When CdSnS2 (P4mm) is calculated with rev-vdW-DF2, the cell volume is 97.79 Å³ and the number of atoms in the cell is 4.
We ran GGA-PBEsol on AuAgSn4 (P4/mmm) and found that its cell volume is 149.2 Å³, its number of atoms in the cell is 6 and its volume per atom is 24.86 Å³.
When LiAg2Ge (Fm-3m) is calculated with GGA-PBE, the cell volume is 265.9 Å³ and the number of formula units Z is 4.
We ran r²SCAN on CoFe3O6 (R3) and found that its cell volume (hexagonal axes, 30 atoms) is 288.3 Å³.
We ran revTPSS on ordered Ta0.5Nb0.5N (C2) and found that its cell volume (24 atoms) is 262.1 Å³ and its volume per atom is 10.92 Å³.
When NaInSn2 (P2_12_12_1) is calculated with r²SCAN, the cell volume (Z = 4) is 480.3 Å³ and the volume per atom is 30.02 Å³.
We ran PBE+U on KSrMnO3 (Cmce) and found that its cell volume (Z = 8) is 807.8 Å³.
When ZnSnO3 (C2/m) is calculated with GGA-PBE, the cell volume (20 atoms) is 284.0 Å³ and the volume per atom is 14.20 Å³.
We ran PET-OMAD-S (machine-learned potential) on La4Au3Li (Pmm2) (remark: doubtful: it relaxed to a cell whose proportions differ from the given one's by over 8%) and found that its cell volume is 212.8 Å³, its number of atoms in the cell is 8 and its volume per atom is 26.60 Å³.
When Ag2In4Sn (Cm) is calculated with r²SCAN, the cell volume (28 atoms) is 703.9 Å³ and the volume per atom is 25.14 Å³.
We ran SCAN on KB3H3 (Fm-3m) and found that its cell volume is 667.4 Å³ and its number of atoms in the cell is 56.
We ran PET-OMat-S (machine-learned potential) on Ti4AlCN4 (R3m) and found that its cell volume (hexagonal axes, Z = 3) is 287.8 Å³.
We ran rigid-ion Morse (force field) on TiO2(B) (C2/m) (remark: doubtful: it relaxed to a cell whose proportions differ from the given one's by over 8%) and found that its cell volume is 294.1 Å³ and its number of atoms in the cell is 24.
We ran SevenNet-l3i5 (machine-learned potential) on BaCdAg2Zn (F222) and found that its cell volume (20 atoms) is 522.6 Å³.
We ran r²SCAN+rVV10 on C12H18N2Zn (P-1) and found that its cell volume (Z = 2) is 572.2 Å³.
When Ga2SSe2 (P-3m1) is calculated with rev-vdW-DF2, the cell volume (Z = 1) is 107.0 Å³ and the volume per atom is 21.41 Å³.